Formula; Space group; Case; Functional; Result
rock-salt NaF; Fm-3m; +1.6% biaxial strain in the (001) plane; TASK; me* 0.62 m_e
Sc3W2Se; #71; -; r2SCAN meta-GGA; "mass density 8.128 g/cm3; mean distance to the closest neighbouring atom 2.630 Å; a 3.011 Å; unit-cell edge length b 5.039 Å; unit-cell parameter c 15.66 Å; ⟨dNN⟩ (W site, 6-fold coordination) 2.888 Å"
Ta2V5; #139; at the lattice parameters of Ta2Nb5; PET-OMAD-S (machine-learned potential); softest optical mode frequency at q = 0 (negative if unstable) 30.33 cm^-1
Cs2Hg2S3; #12; -; GGA-PBEsol; me* 0.22 m_e
MnO(SO4); #62; -; r2SCAN+U; "effective hole mass parallel to a 0.82 m_e; hole effective mass along b 20 m_e"
C5H6IN3O2; #19; at 0.5 gigapascals; r2SCAN+D3(BJ); "maximum distance from O to its first-shell neighbors 1.230 Å; volume change -3.634 %"
Ba4P2O (131) surface; #64; -; r2SCAN meta-GGA; surface energy γ 0.5 J m⁻²
α-SrCN2; -; Cu_i center; r2SCAN with HSE06 band edges; "no-phonon line energy for hole trapping by the defect in charge state 0 3.57 eV; Franck–Condon relaxation energy on hole trapping by the 0 charge state 1.42 eV; average phonon energy ⟨ħω⟩ for hole trapping at a defect of charge 0 67 meV; crossing-point barrier for nonradiative multiphonon hole capture by the center in charge state 0 0.81 eV; emission maximum assuming radiative hole capture by a center of charge 0 2.15 eV; emission bandwidth at 300 K for hole capture by a center of charge 0 0.78 eV"
MoPdPt; #59; -; r2SCAN meta-GGA; "reflectivity (450 nm) 65 %; reflectivity (550 nm) 61 %; reflectivity (633 nm) 61 %; reflectivity (650 nm) 61 %"
HfNb3O6 (21-34) surface; #148; HfNb3O6 termination above HfNb3O6, from the bulk band edges; HSE06 hybrid DFT; valence band maximum below the vacuum level 4.5 eV
ScTi2N3; Immm; (103) surface; r2SCAN meta-GGA; surface energy γ 1.4 J m⁻²
SrYCuS3; #62; -; r2SCAN meta-GGA; "per-axis rms displacement of Sr atoms from equilibrium at 0 K 0.045 Å; per-axis rms displacement of Y atoms from equilibrium at 0 K 0.039 Å; per-axis rms displacement of Cu atoms from equilibrium at 0 K 0.051 Å; per-axis rms displacement of S atoms from equilibrium at 0 K 0.050 Å"
Li3AuI4; #31; -; r2SCAN+rVV10; "avg. Bader charge (Li) 0.89 e; avg. Bader charge (Au) 0.04 e; avg. Bader charge (I) -0.68 e"
Mn2Pd4InSb (0001) surface; #166; -; r2SCAN meta-GGA; surface energy γ 1.1 J m⁻²
Sr4AsS2Cl; #139; -; r2SCAN+rVV10; "n-type DOS effective mass 0.75 m_e; effective DOS Nc (T = 300 K) 1.6e+19 cm⁻³; E_CB2 − E_CB1 0.00 eV; hole mass 0.58 m_e; hole DOS mass mdh 0.97 m_e; valence band effective density of states Nv at 300 K 2.4e+19 cm⁻³"
Sr3Al2TiO8; #164; -; r2SCAN meta-GGA; calculated smallest valence-to-conduction band separation at the same k-point 3.00 eV